KMgCl₃ in No. 221
functional: DFT-PBEsol
conventional cell volume (5 atoms): 120.8 Å³

thio-LISICON Li₄GeS₄
functional: r2SCAN+rVV10
conventional cell volume (36 atoms): 661.3 Å³

SnZn₂HgS₄ in No. 111
functional: DFT-r2SCAN
conventional cell volume (8 atoms): 193.4 Å³

AgIn₅ in No. 123
functional: SevenNet-l3i5 (machine-learned potential)
conventional cell volume (6 atoms): 154.0 Å³